First-principles data

According to PBE0, KGeSb [P3m1] has a unit cell volume of 96.43 Å³, a number of atoms in the cell of 3 and a volume per atom of 32.14 Å³.
At the r²SCAN level, Cd₂ZnSe₂Te [#119] shows a unit cell volume (Z = 2) of 341.3 Å³ and a volume per atom of 28.44 Å³.
At the PET-MAD-S 1.6 (machine-learned potential) level, GaAl₃Sb₄ [#160] shows a cell volume V (hexagonal axes) of 705.3 Å³ and a number of formula units Z of 3.
According to GGA-PBEsol, CrWMoO₉ [#10] has a unit cell volume of 169.4 Å³ and a number of formula units Z of 1.